Simulation summary

TiBr4 [Pa-3] / PBE / unit-cell volume 1948 Å³ / number of formula units Z 8 / volume per atom 48.69 Å³
K2AgInF6 [Fm-3m] / r2SCAN / unit-cell volume (Z = 4) 685.9 Å³
SrPbF4 [R-3m] / PET-MAD-S 1.6 (machine-learned potential) / unit-cell volume (hexagonal axes, 18 atoms) 302.3 Å³
K13Ag2P5 [P6_3/mmc] / r2SCAN+rVV10 / unit-cell volume 1300 Å³ / number of formula units Z 2
BaCu2TiO3Se [P1] / r2SCAN+D3(BJ)-ATM / unit-cell volume 135.4 Å³ / number of formula units Z 1 / volume per atom 16.92 Å³
Ir3In3As4 [Im-3m] / r2SCAN+rVV10 / unit-cell volume (40 atoms) 733.2 Å³
Sb4Si3O12 [I-43d] / r2SCAN / unit-cell volume 1100 Å³ / number of atoms in the cell 76 / volume per atom 14.47 Å³
Sr2TiSnO6 [I4/m] / rigid-ion Morse (force field) (remark: doubtful) / unit-cell volume 254.7 Å³ / number of atoms in the cell 20 / volume per atom 12.73 Å³
Pd8In2P [P4/mmm] / r2SCAN / unit-cell volume 172.4 Å³ / number of formula units Z 1 / volume per atom 15.67 Å³
Ba3Bi2O5Se [P4/mmm] / r2SCAN / unit-cell volume 235.9 Å³ / number of formula units Z 1
Ca2AgSbSe4 [P2/m] / r2SCAN+rVV10 / unit-cell volume 199.1 Å³ / number of formula units Z 1
LaBiNi2O6 [R3] / r2SCAN+U / unit-cell volume (hexagonal axes, Z = 3) 369.3 Å³
NiPSe [Pmn21] / r2SCAN / unit-cell volume 95.10 Å³ / number of atoms in the cell 6 / volume per atom 15.85 Å³
cubic vacancy-ordered double perovskite Rb2TeI6 / RPBE / unit-cell volume (36 atoms) 1958 Å³ / volume per atom 54.38 Å³
HgZnS2 [P-3m1] / rev-vdW-DF2 / unit-cell volume 184.3 Å³ / number of formula units Z 2
NaZn2InTe4 [I-42m] / r2SCAN+rVV10 / unit-cell volume 518.1 Å³ / number of atoms in the cell 16 / volume per atom 32.38 Å³